First-principles data

Q: What does PBEsol give for LaLuO3 in Pnma?
A: The frequency of the lowest Γ-point optical mode (negative values denote imaginary frequencies) is 71.48 cm⁻¹.

Task: estimate the r2SCAN result for monoclinic SnCdSiO5 in C2/c, No. 15.
Answer: frequency of the lowest Γ-point optical mode (negative values denote imaginary frequencies) 12.97 cm⁻¹, relative permittivity εr (electronic contribution, averaged over directions) 3.478 and direction-averaged n(0) 1.865

Q: What does r2SCAN give for monoclinic Ti2In2O7 in C2/m, No. 12 (biaxial ε∥ = -1%, (001) plane)?
A: The frequency of the lowest Γ-point optical mode (negative values denote imaginary frequencies) is 101.5 cm⁻¹.

Task: estimate the PET-OMat-S+D3(BJ) (machine-learned potential) result for CuSiO3 in Pmma (+3% uniaxial strain along [010], other dimensions held) (remark: not the ground state).
Answer: frequency of the lowest Γ-point optical mode (negative values denote imaginary frequencies) 52.23 cm⁻¹

Task: estimate the SevenNet-0 (machine-learned potential) result for triclinic TlHSnF6 in P1, No. 1.
Answer: frequency of the lowest Γ-point optical mode (negative values denote imaginary frequencies) 33.43 cm⁻¹

Task: estimate the HSE06 result for LiRuF6 in P312 (+2.4% biaxial strain in the (0001) plane, other dimensions held).
Answer: frequency of the lowest Γ-point optical mode (negative values denote imaginary frequencies) 99.40 cm⁻¹

Q: What does PET-OMat-S (machine-learned potential) give for Cu2GeSeTe2 in Cmc21?
A: The frequency of the lowest Γ-point optical mode (negative values denote imaginary frequencies) is 34.61 cm⁻¹, the average lattice thermal conductivity at 300 K is 3.296 W/mK and the isotropic average of the lattice thermal conductivity tensor at 300 K in the absence of isotopic disorder is 3.340 W/mK.

Q: What does EAM (force field) give for trigonal Al2CuNiCo in P3m1, No. 156?
A: The frequency of the lowest Γ-point optical mode (negative values denote imaginary frequencies) is 113.4 cm⁻¹.

Q: What does r2SCAN give for rhombohedral ordered In0.6Ga0.4P0.6Sb0.4 in R3m, No. 160 (+1% axial strain in the [1-100] direction)?
A: The frequency of the lowest Γ-point optical mode (negative values denote imaginary frequencies) is 27.06 cm⁻¹.

Task: estimate the HSE06 result for tetragonal Al4NAs2Bi in I-4, No. 82.
Answer: frequency of the lowest Γ-point optical mode (negative values denote imaginary frequencies) 91.65 cm⁻¹

Task: estimate the LDA result for tetragonal ordered AlP0.25As0.25Sb0.5 in P-4m2, No. 115.
Answer: frequency of the lowest Γ-point optical mode (negative values denote imaginary frequencies) 61.87 cm⁻¹

Q: What does r2SCAN give for tetragonal PdTiZr in P4/nmm, No. 129 ((001) in-plane biaxial strain of +1.6%, no out-of-plane cell relaxation)?
A: The frequency of the lowest Γ-point optical mode (negative values denote imaginary frequencies) is 77.16 cm⁻¹.

Task: estimate the PBEsol result for trigonal Nb2CoCa3O9 in P-3m1, No. 164.
Answer: frequency of the lowest Γ-point optical mode (negative values denote imaginary frequencies) -175.1 cm⁻¹

Task: estimate the SevenNet-l3i5 (machine-learned potential) result for rhombohedral SnPbSc2O6 in R3, No. 146 (biaxial ε∥ = +2%, (0001) plane).
Answer: frequency of the lowest Γ-point optical mode (negative values denote imaginary frequencies) 71.45 cm⁻¹

Task: estimate the MACE-MPA-0 (machine-learned potential) result for tetragonal PdNiLaAs2 in I-4m2, No. 119 (biaxial ε∥ = +1%, (110) plane).
Answer: frequency of the lowest Γ-point optical mode (negative values denote imaginary frequencies) -37.85 cm⁻¹

Q: What does HSE06 give for cubic InPdCoSc in F-43m, No. 216?
A: The frequency of the lowest Γ-point optical mode (negative values denote imaginary frequencies) is 132.0 cm⁻¹.

Q: What does PBEsol give for triclinic ordered Sr0.5Ca0.5IBr in P-1, No. 2?
A: The frequency of the lowest Γ-point optical mode (negative values denote imaginary frequencies) is 37.12 cm⁻¹, the relative permittivity εr (electronic contribution, averaged over directions) is 3.888 and the direction-averaged n(0) is 1.972.

Q: What does r2SCAN give for stannite-type SnCdCu2Se4 (biaxial ε∥ = -2.4%, (100) plane)?
A: The frequency of the lowest Γ-point optical mode (negative values denote imaginary frequencies) is 42.41 cm⁻¹.

Task: estimate the PBEsol+SOC result for moncheite (PtTe2).
Answer: frequency of the lowest Γ-point optical mode (negative values denote imaginary frequencies) 106.6 cm⁻¹

As measured, unstrained C (diamond, Fd-3m) has a thermal conductivity of 19.5 W/(cm K), or 1950 W/(m K) (300 K).
Q: What does PBEsol give for C in Fd-3m (-0.5% uniaxial strain along [110])?
A: The frequency of the lowest Γ-point optical mode (negative values denote imaginary frequencies) is 1310 cm⁻¹, the average lattice thermal conductivity at 300 K is 2403 W/mK and the isotropic average of the lattice thermal conductivity tensor at 300 K in the absence of isotopic disorder is 3306 W/mK.

Q: What does PBEsol give for tetragonal ordered Mg0.25Zn0.75O in P-4m2, No. 115?
A: The frequency of the lowest Γ-point optical mode (negative values denote imaginary frequencies) is 99.73 cm⁻¹.

Q: What does LDA give for cubic CdLiCl3 in Pm-3m, No. 221?
A: The frequency of the lowest Γ-point optical mode (negative values denote imaginary frequencies) is -190.7 cm⁻¹.

Task: estimate the r2SCAN result for Ca2V2O7 in P-1.
Answer: frequency of the lowest Γ-point optical mode (negative values denote imaginary frequencies) 62.78 cm⁻¹, relative permittivity εr (electronic contribution, averaged over directions) 3.774 and direction-averaged n(0) 1.943

Q: What does PBEsol give for tetragonal AuAgCs2Cl6 in I4/mmm, No. 139 (+0.8% axial strain in the [001] direction)?
A: The frequency of the lowest Γ-point optical mode (negative values denote imaginary frequencies) is 36.61 cm⁻¹.

Q: What does PET-OMat-S (machine-learned potential) give for hexagonal ordered KCd0.5Zn0.5P in P-6m2, No. 187?
A: The frequency of the lowest Γ-point optical mode (negative values denote imaginary frequencies) is 48.81 cm⁻¹.

Task: estimate the r2SCAN+D3(BJ) result for tetragonal SiS2 in I-42d, No. 122.
Answer: frequency of the lowest Γ-point optical mode (negative values denote imaginary frequencies) 131.2 cm⁻¹, average lattice thermal conductivity at 300 K 14.95 W/mK, κL (⊥ c, 300 K) 13.18 W/mK, lattice thermal conductivity κL along c at 300 K 18.50 W/mK and isotropic average of the lattice thermal conductivity tensor at 300 K in the absence of isotopic disorder 15.24 W/mK

Task: estimate the MACE-MPA-0 (machine-learned potential) result for rhombohedral AlZn2Ba4 in R-3m, No. 166.
Answer: frequency of the lowest Γ-point optical mode (negative values denote imaginary frequencies) 44.88 cm⁻¹

Q: What does r2SCAN give for monoclinic ordered ZnS0.25Se0.25Te0.5 in Cm, No. 8 (+3% axial strain in the [010] direction)?
A: The frequency of the lowest Γ-point optical mode (negative values denote imaginary frequencies) is 50.96 cm⁻¹.

Q: What does r2SCAN give for Mg3Pb2HgS6 in P3m1?
A: The frequency of the lowest Γ-point optical mode (negative values denote imaginary frequencies) is -25.12 cm⁻¹.

Q: What does PBEsol give for orthorhombic Ni2CaSi in Pmmn, No. 59 (at the lattice parameters of BaNi2Si)?
A: The frequency of the lowest Γ-point optical mode (negative values denote imaginary frequencies) is 69.65 cm⁻¹.

Task: estimate the LDA result for trigonal Ca2SeH2 in P-3m1, No. 164.
Answer: frequency of the lowest Γ-point optical mode (negative values denote imaginary frequencies) 158.2 cm⁻¹

Task: estimate the HSE03 result for hexagonal Mg3Pd2Y in P6/mmm, No. 191.
Answer: frequency of the lowest Γ-point optical mode (negative values denote imaginary frequencies) 77.06 cm⁻¹